Calculated properties

* Sr3B2N4 (space group Pm-3m, cubic): perturbation theory (r²SCAN) electronic contribution to the dielectric constant as entered in AMSET 3.9
* CuCdZnF6 (space group P-31c, trigonal): r2SCAN meta-GGA heat of formation -2.3 eV per atom
* ordered CaSe0.5S0.5 (space group R-3m, rhombohedral), at 300 K: r2SCAN meta-GGA lattice component of thermal conductivity (κl) 9.9 W m⁻¹ K⁻¹, lattice thermal conductivity without isotope scattering 11 W m⁻¹ K⁻¹, lattice thermal conductivity at a crystallite size of 100 nm 6.8 W m⁻¹ K⁻¹, lattice component of thermal diffusivity 6.3 mm²/s, constant-volume heat capacity 1.58 MJ/(m³ K), heat-capacity-weighted mean anharmonic linewidth relative to frequency (%) 0.84
* RbTlZrBr6 (space group P-31c, trigonal): r²SCAN+rVV10 Vzz(Rb) 1.77 ×10²¹ V/m², electric field gradient asymmetry η at the rubidium nucleus 0.00, size of the Rb NMR quadrupolar coupling CQ 5.70 MHz, frequency of the uppermost Rb NQR line 2.85 MHz, Vzz(Tl) 5.71 ×10²¹ V/m², electric field gradient asymmetry η at the thallium nucleus 0.00
* Ba7Fe(BO3)6 (space group R-3, rhombohedral): r²SCAN+U bare plasma frequency ωpl 0.45 eV, Fermi velocity vF (rms) 0.51 ×10⁵ m/s, resistivity–mean free path product (ρλ) 132 ×10⁻¹⁶ Ω m², minimum plasma energy ħω_p 0.40 eV, maximum plasma frequency 0.48 eV, ρλ product along the best axis 120 ×10⁻¹⁶ Ω m²
* TiNbCrIr (space group F-43m, cubic): r2SCAN meta-GGA reflectance (λ = 450 nm) 63 %, reflectance (λ = 550 nm) 63 %, reflectance (λ = 633 nm) 66 %, reflectance (λ = 650 nm) 67 %
* chalcopyrite CuInTe2(001)/δ-ZnCl2(010): r²SCAN+rVV10 separation work 0.79 J m-2, shortest interatomic distance across the interface 2.56 Å, interface dipole potential -0.78 eV
* NbPd6Sn (space group P4/mmm, tetragonal), neutral vacancy on the Pd sublattice (VPd) (next to 2 Nb, 8 Pd and 2 Sn), 32-atom cell: r2SCAN meta-GGA density of states within about 0.4 eV of the Fermi energy 0.529 states/eV per atom
* Ti2Co, thin (001)-oriented layer, about 10 Å thick ({100} on the underlying cubic axes): PBEsol+SOC total magnetic moment per atom 0.0 Bohr magnetons per atom
* ZnScCrS4 (space group Imma), (110) surface, ending in half a plane of Zn over S, from the bulk band edges: r2SCAN meta-GGA surface EA 4.6 eV
* Rb2Cd(CO3)2 (space group R-3m): r2SCAN meta-GGA (remark: without LO-TO splitting) highest optical phonon frequency at Γ 1400 1/cm
* Ni3Cu7 (space group C2/m, monoclinic): r2SCAN meta-GGA heat of formation 0.0 eV per atom
* In2SnTe2S3 (space group P1): r2SCAN meta-GGA heat of formation -0.4 eV per atom
* Li2CrBr4 (space group C2/m): Hartree-Fock maximum spin magnetic moment on a single atom 3.810 μB
* CaSnO3 (space group Cmcm), -1% uniaxial strain along [100]: r²SCAN+D3(BJ)-ATM calculated Eg (direct) 3.499 eV
* alpha-Al4SiC4, at 600 K: r2SCAN meta-GGA lattice component of thermal conductivity (κl) 12 W m⁻¹ K⁻¹, lattice thermal conductivity without isotope scattering 12 W m⁻¹ K⁻¹, lattice thermal conductivity at a crystallite size of 100 nm 9.5 W m⁻¹ K⁻¹, lattice component of thermal diffusivity 3.8 mm²/s, constant-volume heat capacity 3.24 MJ/(m³ K), heat-capacity-weighted mean anharmonic linewidth relative to frequency (%) 2.0
* BaAg2AlF8 (space group P-1, triclinic): r²SCAN + SOC spin contribution to the magnetization 0.07 T
* LaRhPdSbAs (space group P4/nmm, tetragonal): r²SCAN+SOC calculated band gap 0.0 eV
* Ni5GeSb (space group P4/mmm, tetragonal): r2SCAN meta-GGA volume 13 Å³ per atom
* Ba2UNbO6 (space group C2/m): r²SCAN+U volume 16 Å³ per atom
* Mg3Cd3S2Te4 (space group P1), P substituting for S (next to 2 Cd and 2 Mg), 1 in 6: HSE06 hybrid DFT (remark: doubtful: it includes the strain energy of another functional's geometry) energy of substitution 2.6 eV
* C (space group Fd-3m), interstitial Fe: r²SCAN with HSE06 band edges full width at half maximum of the emission band at 300 K for hole capture at charge -1 0.27 eV
* Ca2AuZn7 (space group P-4m2): r2SCAN meta-GGA real part ε1 of the complex permittivity for 633 nm light -21, imaginary permittivity ε″ at 633 nm 11
* DyCu2In (space group Fm-3m, cubic): r2SCAN meta-GGA average Bader volume of Dy 15.9 Å3, average Bader volume of Cu 16.9 Å3, average Bader volume of In 21.1 Å3